DFT results

1. Au2Ga2Se3S [C2]: r2SCAN C44 14.9 GPa, C55 8.9 GPa, C66 32.3 GPa, C15 0.2 GPa, C25 7.0 GPa, C35 3.9 GPa
2. hexagonal AsMgRu(10-10) surface [P-62m, no. 189], 17.3 Å thick film: rMS-RPBEl (remark: doubtful: it includes the strain energy of another functional's geometry) surface energy γ 1.4 J/m²
3. monoclinic CoITe [C2/m, no. 12], 2D sheet, 2 layers thick: LDA energy of cleavage 0.2 J/m²
4. monoclinic MnRh2Se4 [C2/m, no. 12]: r2SCAN+rVV10 V/N 19 A^3/atom
5. AgIn2AsS2 [I-4m2]: r2SCAN with spin–orbit coupling (remark: The undoped crystal's own electrons and holes change the coefficient by 10 μV/K or more up to 10¹⁹ per cm³ at 600 K and up to 10²⁰ at 900 K, and the second set's often at heavier doping and lower temperature too. Those values, of which some even have their sign reversed, hang on the gap, and on giving electrons and holes the same relaxation time. r2SCAN usually makes a gap too narrow. HSE06 gives these bands a gap of 0.77 eV) ratio of a-axis electrical conductivity to relaxation time at 300 K without doping 0.0096 ×10¹⁸ per Ω m s, ratio of a-axis electrical conductivity to relaxation time at 600 K without doping 0.32 ×10¹⁸ per Ω m s, ratio of a-axis electrical conductivity to relaxation time at 900 K without doping 1.2 ×10¹⁸ per Ω m s, intrinsic electrical conductivity in the c direction divided by the relaxation time at 300 K 0.0064 ×10¹⁸ per Ω m s, intrinsic electrical conductivity in the c direction divided by the relaxation time at 600 K 0.23 ×10¹⁸ per Ω m s, intrinsic electrical conductivity in the c direction divided by the relaxation time at 900 K 0.91 ×10¹⁸ per Ω m s
6. tetragonal In3LaNi [I-4m2, no. 119]: SevenNet-l3i5 (machine-learned potential) softest optical mode frequency at q = 0 (negative if unstable) -65.84 1/cm
7. rhombohedral GeO6Sc2Zn [R3, no. 146]: r2SCAN ordinary refractive index 2.084, refractive index n_c (E ∥ c) 2.036
8. monoclinic O12P4W [C2/m, no. 12]: r2SCAN+U shifted to the HSE06 gap refractive index for 589 nm light polarised parallel to the b-axis 1.59, refractive index at 589 nm at 36° to the c axis 1.59, index of refraction at 589 nm along a principal axis tilted 22° from a 1.72
9. monoclinic AgMoO6P [P21/c, no. 14]: r2SCAN electron DOS effective mass 7.2 m_e, 300 K effective density of conduction-band states N_C 4.9e+20 per cm³, E_CB2 − E_CB1 0.00 eV, m_h* 6.8 m_e, m*_DOS,h 7.6 m_e, hole effective density of states (Nv) at 300 K 5.2e+20 per cm³
10. tetragonal AgCuF6Ru [P42nm, no. 102]: r2SCAN Ru-site V_zz 12.9 ×10²¹ V/m², ruthenium electric field gradient (EFG) asymmetry parameter 0.99, magnitude of C_Q(Ru) 144 MHz, frequency of the uppermost Ru NQR line 38.0 MHz
11. monoclinic N6Ti5 [C2/m, no. 12]: r2SCAN, for the best-conducting or the mean polarisation (remark: above a zero of ε1 at 1.52 eV that is too damped to count) ħω_p of the lowest plasmon (most conductive polarisation or polarisation average) 12.43 eV
12. monoclinic Er3FO10Si3 [P21/c, no. 14]: r2SCAN shifted to the HSE06 gap refractive index for 589 nm light polarised parallel to the b-axis 1.71, index of refraction at 589 nm along a principal axis tilted 5° from a 1.73, n (λ = 589 nm, E nearly ⊥ ab) 1.74